Sr$_2$Mg$_3$AlSn$_4$ (P$\bar{4}$m2) by DFT-r2SCAN → energy above the hull (EAH) 58 meV/atom, cohesive energy (E$_{coh}$) 2.95 eV atom⁻¹, electronic DOS g(E$_F$) 0.20 per eV per atom, Sommerfeld parameter γ from the bare DOS at E$_F$ 4.7 mJ/(mol K²), ρ$_{calc}$ 4.52 g/cm3, ΔH$_f$ (incl. SOC) -0.412 eV atom⁻¹
BiFeO$_4$ (I4$_1$md) by DFT-r2SCAN → energy above the hull (EAH) 78 meV/atom, cohesive energy (E$_{coh}$) 4.23 eV atom⁻¹, electronic DOS g(E$_F$) 0.04 per eV per atom, Sommerfeld parameter γ from the bare DOS at E$_F$ 0.60 mJ/(mol K²), ρ$_{calc}$ 7.52 g/cm3, ΔH$_f$ (incl. SOC) -1.104 eV atom⁻¹
TaFeCoNi (Pmmm) by DFT-r2SCAN → energy above the hull (EAH) 142 meV/atom, cohesive energy (E$_{coh}$) 5.61 eV atom⁻¹, electronic DOS g(E$_F$) 0.32 per eV per atom, Sommerfeld parameter γ from the bare DOS at E$_F$ 3.04 mJ/(mol K²), ρ$_{calc}$ 12.1 g/cm3, ΔH$_f$ (incl. SOC) -0.117 eV atom⁻¹
Sc2Rh3Al9 (C2/c) by DFT-r2SCAN → energy above the hull (EAH) 0.0 meV/atom, cohesive energy (E$_{coh}$) 4.91 eV atom⁻¹, electronic DOS g(E$_F$) 0.34 per eV per atom, Sommerfeld parameter γ from the bare DOS at E$_F$ 11.2 mJ/(mol K²), ρ$_{calc}$ 4.82 g/cm3